DFT-r2SCAN gives Ta2FeAl3 (space group P63/mmc) a transport spin polarization (negative if minority spins dominate) of 0.00 %, a lowest Drude plasma frequency in any crystal direction of 2.57 eV, a largest principal value of the plasma frequency tensor of 2.66 eV, a resistivity × mean free path (ρλ) of 25.7 10⁻¹⁶ Ω m², a resistivity–mean free path product along the most favorable axis of 24.8 10⁻¹⁶ Ω m² and a worst-axis ρλ product of 26.1 10⁻¹⁶ Ω m².